First-principles data

According to r2SCAN+rVV10, GaHSe (Cm, no. 8) has an energy above the convex hull of 13 meV per atom, an energy of cohesion of 3.13 eV/atom and a density of 3.90 g/cm3. At the r2SCAN+rVV10 level, In2SiF6 (Fmmm, no. 69) shows a max. phonon frequency of 822 cm-1, a frequency of the uppermost LO branch as q → 0 of 822 cm-1, a ⟨ωph⟩ of 297 cm-1, a Debye temperature from the mean phonon frequency of 570 K, a maximum phonon gap width Δω_max of 132 cm-1 and a vibrational energy at 0 K of 55.3 meV per atom. According to HSE06+SOC, holes in Na2[B(OH)4]Cl (P4/nmm) has a thermopower at 600 K for a doping level of 1e+18 cm⁻³ of 786 μV/K, a thermopower at 600 K for a doping level of 1e+19 cm⁻³ of 588 μV/K, a thermopower at 600 K for a doping level of 1e+20 cm⁻³ of 389 μV/K and a thermopower at 600 K for a doping level of 1e+21 cm⁻³ of 191 μV/K. At the r²SCAN level, the Sr-Pt-In compound Sr3Pt4In2 (C2/m, no. 12) shows a shear modulus of 26.5 GPa, a Young modulus of 71.0 GPa, a Poisson's ratio (μ) of 0.34, a density of 9.48 g/cm3, an inverse volume compressibility of 70.8 GPa and a universal anisotropic index of 0.38. At the r2SCAN+U level, cobalt dititanate (CoTi2O5) (Cmc2_1, no. 36) shows a max. atomic moment of 2.53 Bohr magnetons, a magnetization of 0.00 T and a lowest energy among non-FM spin configurations, referenced to FM of -26 meV per magnetic atom. At the r²SCAN level, cubic BaSnO3 (Pm-3m) shows a one-dimensional rms displacement of Ba atoms at 0 K of 0.035 angstrom, a one-dimensional rms displacement of Sn atoms at 0 K of 0.028 angstrom and a one-dimensional rms displacement of O atoms at 0 K of 0.061 angstrom. According to SevenNet-0 (machine-learned potential), Hf2O3 (C2/m) has a Hill shear modulus of 65.09 GPa, an E_VRH of 167.2 GPa, a VRH Poisson's ratio of 0.284, a polycrystalline longitudinal elastic wave velocity vl of 4.502 km s⁻¹, a vt (polycrystal) of 2.471 km s⁻¹ and a Debye temperature ΘD from the average sound velocity of 352.3 K. At the r2SCAN+rVV10 shifted to the HSE06 gap level, (C10H10N2)(C4O4) (P-1) shows a direct absorption onset at α = 1 μm⁻¹ of 3.32 eV, a calculated energy difference ΔE (absorption onset minus band gap) of 0.05 eV, a direct absorption onset at α = 10 μm⁻¹ of 4.31 eV, an α_direct at λ = 589 nm of 0.00 per μm and a η_max of an ideal 0.5 μm thick solar cell (direct transitions only) of 1.0 %. At the r2SCAN+rVV10 level, C12H13N5O2 (P-1, no. 2) shows a calculated electronic band gap of 1.87 eV. At the r2SCAN+rVV10 level, the rubidium potassium palladium sulfide RbKPdS2 (Imm2, no. 44) shows a Pd–S nearest-neighbor distance of 2.38 angstrom, a Rb–S nearest-neighbor distance of 3.28 angstrom and a K–S nearest-neighbor distance of 3.30 angstrom. According to HSE06+D3(BJ), C16H12O2S9 (P-1, no. 2) (remark: doubtful: it includes the strain energy of another functional's geometry) has a heat of formation of -0.04 eV/atom. According to r2SCAN shifted to the HSE06 gap, PrNb3O9 (P21/c) (remark: 4f levels left out) has a direct absorption onset at α = 1 μm⁻¹ of 4.65 eV, a calculated energy difference ΔE (absorption onset minus band gap) of 0.18 eV, a direct absorption onset at α = 10 μm⁻¹ of 4.84 eV, an α_direct at λ = 589 nm of 0.00 per μm and a η_max of an ideal 0.5 μm thick solar cell (direct transitions only) of 0.0 %. At the r²SCAN level, the lithium mercury palladium fluoride LiHgPd2F8 (C2/m, no. 12) shows an energy above the convex hull of 60 meV per atom, an energy of cohesion of 3.17 eV/atom, a density of 5.93 g/cm3 and a formation energy E_f calculated with spin–orbit coupling (SOC) of -1.731 eV/atom. According to r2SCAN+rVV10, the bismuth sulfide Bi3S4 (C2/m, no. 12) has a shear modulus of 8.2 GPa, a Young modulus of 23.2 GPa, a Poisson's ratio (μ) of 0.42, a density of 6.47 g/cm3, an inverse volume compressibility of 45.2 GPa and a universal anisotropic index of 0.74. At the r2SCAN+rVV10 and r2SCAN level, C5H12CdCl3N (Cc, no. 9) shows a strongest IR peak position of 3308 cm-1, an infrared intensity IIR of the strongest IR-active phonon of 955 km/mol, a ΣI_IR of 3487 km/mol and a highest polar LO phonon frequency of 3355 cm-1. According to PBEsol+DMFT at 600 K with no U on the anions, paramagnetic, at long wavelengths, the bismuth iron oxide Bi3FeO6 (Cmc2_1, no. 36) has a long-wavelength index of refraction from dynamical mean-field theory of 2.58. According to r2SCAN+rVV10 and r2SCAN, Mg2ZnTe3 (Cc) (remark: signs depend on the cell's orientation) has an e11 of 0.07 C m⁻², an e12 of -0.08 C m⁻², an e13 of 0.00 C m⁻², an e15 of 0.05 C m⁻², an e24 of 0.05 C m⁻² and an e26 of -0.07 C m⁻². According to r2SCAN+rVV10, the single-layer ZrSe2/graphite interface has a Wad (unrelaxed) of 0.292 J m⁻², a monolayer–substrate separation of 3.456 angstrom, a WF of the contact of 4.422 eV and a vacuum level with the sheet relative to that without it of 0.763 eV. At the r2SCAN+SOC level, holes in the valence band of NH4AgMoS4 (I-4, no. 82) (remark: The undoped crystal's own electrons and holes change the coefficient by 10 μV/K or more up to 10¹⁸ per cm³ at 900 K, and the second set's often at heavier doping and lower temperature too. Those values hang on the gap, and on giving electrons and holes the same relaxation time. r2SCAN usually makes a gap too narrow. HSE06 gives these bands a gap of 2.02 eV) shows a maximum power factor divided by relaxation time at 300 K of 24 ×10¹⁰ W/(m K² s), a maximum power factor divided by relaxation time at 600 K of 39 ×10¹⁰ W/(m K² s) and a maximum power factor divided by relaxation time at 900 K of 53 ×10¹⁰ W/(m K² s). At the r²SCAN level, the Nb-Ag-Zn compound NbAg3Zn2 (P4/mmm, no. 123) shows a heat of formation of 0.07 eV/atom. At the SevenNet-0 (machine-learned potential) level, ScTiFe4 (F-43m) shows a Hill shear modulus of 47.37 GPa, an E_VRH of 128.6 GPa, a C11 of 195.2 GPa, a C12 of 127.2 GPa, a C44 of 59.12 GPa and a VRH Poisson's ratio of 0.357. At the r2SCAN+U+rVV10 level, Na5CrCl8 (Cmmm) shows an atomic volume of 23.6 Å³/atom. At the HSE12s level, Sn3Se4 (R-3m) shows a calculated electronic band gap of 0.00 eV. According to r2SCAN+rVV10, As2Se2S (C2/m) has a stiffness coefficient c44 of 36.5 GPa, a stiffness coefficient c55 of 16.0 GPa, a stiffness coefficient c66 of 14.1 GPa, a stiffness coefficient c15 of 0.7 GPa, a stiffness coefficient c25 of 4.8 GPa and a stiffness coefficient c35 of -5.2 GPa.